Calculated properties

Compound  Space group  Method  Magnetic moment [μB per formula unit]
TeSeO4  Pnma, orthorhombic  DFT-HSE06  0.00
Fe2GeSi  P4/mmm, tetragonal  DFT-r2SCAN  0.00